Calculated properties

r2SCAN+U run on MnSnWO6 (space group P-31c, no. 163) finished: electron effective mass m_n* (density of states) = 1.8 m_0, 300 K effective density of conduction-band states N_C = 6e+19 cm^-3, energy difference from the first conduction band to the next with the same spin = 0.06 eV, hole effective mass m_h* = 3.2 m_0, DOS effective mass m*_DOS (holes) = 6.6 m_0, effective density of states in the valence band at room temperature = 4.2e+20 cm^-3
r²SCAN run on Rh5Ga2As (space group Pbam, no. 55) finished: small-sphere absorption in water over the 400–700 nm range = 14 μm²/μm³, small-sphere absorption in water over the 700–1350 nm range = 3.9 μm²/μm³
r²SCAN run on Ca2AlTaO6 (space group P2_1/c, no. 14), T/K = 300 finished: 50% quantile of the κ_L-weighted phonon frequency distribution for a 100 nm grain size = 95 cm-1, 90% quantile of the κ_L-weighted phonon frequency distribution for a 100 nm grain size = 379 cm-1
r2SCAN+rVV10 run on Fr3KH4 (space group Cmmm, no. 65) finished: electron band mass = 0.45 m_0
r²SCAN run on Cu8Ag (space group I4/mmm, no. 139), (110) face finished: electron work function = 4.45 eV
r2SCAN+SOC run on MgZn7Se8 (space group F-43m), electrons finished: Seebeck coefficient α for a doping density of 1e+18/cm³ at 900 K = -386 uV/K, Seebeck coefficient α for a doping density of 1e+19/cm³ at 900 K = -199 uV/K, Seebeck coefficient α for a doping density of 1e+20/cm³ at 900 K = -68 uV/K
r²SCAN run on Mg5RhCu (space group Cmcm, no. 63) finished: imaginary dielectric function ε_2 (interband only) at 0.5 eV = 83, imaginary dielectric function ε_2 (interband only) at 0.75 eV = 56, imaginary dielectric function ε_2 (interband only) at 1 eV = 32, imaginary dielectric function ε_2 (interband only) at 1.25 eV = 25, imaginary dielectric function ε_2 (interband only) at 1.5 eV = 15, imaginary dielectric function ε_2 (interband only) at 2 eV = 13
r2SCAN with HSE06 band edges run on SrWO4 (space group P4/nbm, no. 125), Sr self-interstitial, under the most favorable growth conditions for the defect (remark: further charges may be stable) finished: defect formation energy at the valence band maximum (q = +2) = -4.07 eV
r²SCAN run on Ba2HfZrO6 (space group Fm-3m, no. 225) finished: ⟨ħω_LO⟩ = 68 meV
r²SCAN run on Zr2Pt2Ag (space group P4/mbm) finished: bare conduction-electron plasma energy E_p = 4.12 eV, minimum unscreened plasma energy over polarizations = 3.92 eV, lowest plasmon energy = 10.74 eV, solar absorptivity of the opaque material = 44 %, light transmittance τ_v of a 10 nm layer = 29 %, bandwidth of hyperbolic dispersion = 0.00 eV
r²SCAN run on DyCoGe (space group Pnma, no. 62) finished: Fermi-level DOS projected onto Dy 5d orbitals (per eV per Dy atom) = 0.41, Fermi-level DOS projected onto Co 3d orbitals (per eV per Co atom) = 0.60, Fermi-level DOS projected onto Ge 4s orbitals (per eV per Ge atom) = 0.017, Fermi-level DOS projected onto Ge 4p orbitals (per eV per Ge atom) = 0.24
HSE run on lithiowodginite (LiTa3O8), Ta monovacancy, 8f site at (0.24, 0.09, 0.75) finished: transition level ε(2-/5-) measured from the VBM = 2.56 eV, transition level ε(2-/5-) measured down from the CBM = 2.42 eV
r2SCAN+rVV10 run on C18H16ClNO (space group P21) finished: modulus of the nitrogen nuclear quadrupole coupling e²Qq/h = 6.73 MHz, highest-frequency N NQR line = 6.18 MHz, main component V_zz of the EFG tensor at Cl = 34.9 ×10²¹ V/m², quadrupole asymmetry parameter for chlorine = 0.09, modulus of the chlorine nuclear quadrupole coupling e²Qq/h = 69.0 MHz, highest-frequency Cl NQR line = 34.6 MHz
r2SCAN+rVV10 shifted to the HSE06 gap run on gamma-NaAsSe2 (space group Pc, no. 7) finished: long-wavelength index of refraction = 2.73, ε_∞ = 7.46, n at 589 nm = 3.30, Δn(λ → ∞) = 0.363, Δn(589 nm) = 0.580, direct optical absorption onset E_onset at 1 μm⁻¹ = 2.00 eV
r²SCAN run on TiV2B4 (space group Immm, no. 71) finished: bulk modulus = 277 GPa
r²SCAN run on Y2Nb3Si4 (space group P21/c) finished: mean Bader effective charge Q_B of Y = 1.56 e, mean Bader effective charge Q_B of Nb = 0.75 e, mean Bader effective charge Q_B of Si = -1.34 e